DFT results

Calculations on La₂YHfP₄ (lanthanum yttrium hafnium phosphide) (space group P2/m) with r2SCAN meta-GGA yield an avg. Bader vol. (La) of 21.7 Å³, an avg. Bader vol. (Y) of 14.9 Å³, an avg. Bader vol. (Hf) of 14.5 Å³ and an avg. Bader vol. (P) of 29.0 Å³.
With r2SCAN meta-GGA, we obtain for BaCeO₃ (barium cerate) (space group Pm3̄m) an avg. Bader vol. (Ba) of 25.7 Å³, an avg. Bader vol. (Ce) of 15.0 Å³ and an avg. Bader vol. (O) of 15.7 Å³.
Calculations on ThCr2Si2-type BaRu₂As₂ (space group I4/mmm) with r2SCAN meta-GGA yield an avg. Bader vol. (Ba) of 26.5 Å³, an avg. Bader vol. (Ru) of 18.5 Å³ and an avg. Bader vol. (As) of 22.0 Å³.
Calculations on intermetallic SrAgBi₂ (space group P4/nmm) with r2SCAN+rVV10 yield an avg. Bader vol. (Sr) of 19.8 Å³, an avg. Bader vol. (Ag) of 22.5 Å³ and an avg. Bader vol. (Bi) of 36.9 Å³.
Calculations on intermetallic TiRhPdGa (space group I4̄m2) with r2SCAN meta-GGA yield an avg. Bader vol. (Ti) of 9.4 Å³, an avg. Bader vol. (Rh) of 18.0 Å³, an avg. Bader vol. (Pd) of 17.1 Å³ and an avg. Bader vol. (Ga) of 12.9 Å³.
With r2SCAN meta-GGA, we obtain for EuMgNiH₄ (europium magnesium nickel hydride) (space group P2₁3) an avg. Bader vol. (Eu) of 20.3 Å³, an avg. Bader vol. (Mg) of 6.0 Å³, an avg. Bader vol. (Ni) of 17.0 Å³ and an avg. Bader vol. (H) of 8.7 Å³.
With r2SCAN meta-GGA, we obtain for Gd₄N₂Se₃ (space group C2/m) an avg. Bader vol. (Gd) of 17.5 Å³, an avg. Bader vol. (N) of 18.4 Å³ and an avg. Bader vol. (Se) of 35.2 Å³.
Calculations on FrCdCl₃ (francium cadmium chloride) (space group Pm3̄m) with r2SCAN+rVV10 yield an avg. Bader vol. (Fr) of 39.8 Å³, an avg. Bader vol. (Cd) of 15.5 Å³ and an avg. Bader vol. (Cl) of 29.6 Å³.
Calculations on intermetallic Mg₂Au₄Al₃ (space group Cmce) with r2SCAN meta-GGA yield an avg. Bader vol. (Mg) of 6.6 Å³, an avg. Bader vol. (Au) of 31.0 Å³ and an avg. Bader vol. (Al) of 7.9 Å³.
With r2SCAN meta-GGA, we obtain for GdVO₄ (gadolinium vanadate) (space group P4/nbm) an avg. Bader vol. (Gd) of 14.0 Å³, an avg. Bader vol. (V) of 6.9 Å³ and an avg. Bader vol. (O) of 12.9 Å³.
Calculations on NiPtRhO6 (space group P-31c) with r2SCAN+U yield an avg. Bader vol. (Ni) of 9.0 Å³, an avg. Bader vol. (Pt) of 11.6 Å³, an avg. Bader vol. (Rh) of 10.1 Å³ and an avg. Bader vol. (O) of 10.7 Å³.
Calculations on intermetallic YbAuIn (space group P6̄2m) with r2SCAN meta-GGA yield an avg. Bader vol. (Yb) of 16.8 Å³, an avg. Bader vol. (Au) of 28.6 Å³ and an avg. Bader vol. (In) of 23.5 Å³.
With r2SCAN meta-GGA, we obtain for La2VIr3P4 (space group P-4m2) an avg. Bader vol. (La) of 19.6 Å³, an avg. Bader vol. (V) of 11.5 Å³, an avg. Bader vol. (Ir) of 19.6 Å³ and an avg. Bader vol. (P) of 16.0 Å³.
With r2SCAN meta-GGA, we obtain for Rb₂SrPbF₆ (rubidium strontium lead fluoride) (space group Fm3̄m) an avg. Bader vol. (Rb) of 30.5 Å³, an avg. Bader vol. (Sr) of 16.4 Å³, an avg. Bader vol. (Pb) of 21.0 Å³ and an avg. Bader vol. (F) of 19.5 Å³.
Calculations on intermetallic ScHf₃Ir₁₂ (space group P4/mmm) with r2SCAN meta-GGA yield an avg. Bader vol. (Sc) of 8.7 Å³, an avg. Bader vol. (Hf) of 10.8 Å³ and an avg. Bader vol. (Ir) of 16.9 Å³.
With r2SCAN+rVV10, we obtain for Cs₂FeTe₂ (cesium iron telluride) (space group Ibam) an avg. Bader vol. (Cs) of 41.9 Å³, an avg. Bader vol. (Fe) of 15.7 Å³ and an avg. Bader vol. (Te) of 52.5 Å³.
Calculations on intermetallic Sr₈RhAu₂In (space group P2/m) with r2SCAN meta-GGA yield an avg. Bader vol. (Sr) of 29.8 Å³, an avg. Bader vol. (Rh) of 62.5 Å³, an avg. Bader vol. (Au) of 62.2 Å³ and an avg. Bader vol. (In) of 82.9 Å³.
With r2SCAN meta-GGA, we obtain for ordered BaMg₀.₅Zn₁.₅Ag₂ (space group P4̄m2) an avg. Bader vol. (Ba) of 27.8 Å³, an avg. Bader vol. (Mg) of 9.9 Å³, an avg. Bader vol. (Ag) of 28.5 Å³ and an avg. Bader vol. (Zn) of 20.2 Å³.
Calculations on La₆P₂N (space group P2₁/c) with r2SCAN+rVV10 yield an avg. Bader vol. (La) of 28.6 Å³, an avg. Bader vol. (P) of 30.1 Å³ and an avg. Bader vol. (N) of 14.8 Å³.
With r2SCAN meta-GGA, we obtain for La₂Ir₄BiSb₃ (lanthanum iridium bismuth antimonide) (space group P4̄m2) an avg. Bader vol. (La) of 22.3 Å³, an avg. Bader vol. (Ir) of 23.9 Å³, an avg. Bader vol. (Bi) of 21.5 Å³ and an avg. Bader vol. (Sb) of 20.7 Å³.
With r2SCAN meta-GGA, we obtain for ThGeN (space group P2₁/m) an avg. Bader vol. (Th) of 20.6 Å³, an avg. Bader vol. (Ge) of 27.0 Å³ and an avg. Bader vol. (N) of 13.7 Å³.
With r2SCAN+rVV10, we obtain for ordered Cs₀.₅Rb₀.₁₂₅K₀.₃₇₅Cl (space group R3̄m) an avg. Bader vol. (Cs) of 39.1 Å³, an avg. Bader vol. (Rb) of 28.2 Å³, an avg. Bader vol. (K) of 22.3 Å³ and an avg. Bader vol. (Cl) of 39.6 Å³.
With r2SCAN+rVV10, we obtain for C₂₀H₁₀Cl₂N₂ (space group C2/c) an avg. Bader vol. (C) of 9.8 Å³, an avg. Bader vol. (H) of 6.3 Å³, an avg. Bader vol. (N) of 15.1 Å³ and an avg. Bader vol. (Cl) of 29.5 Å³.
Calculations on NaNb3O8 (space group Ibam) with r2SCAN meta-GGA yield an avg. Bader vol. (Na) of 8.4 Å³, an avg. Bader vol. (Nb) of 8.8 Å³ and an avg. Bader vol. (O) of 12.4 Å³.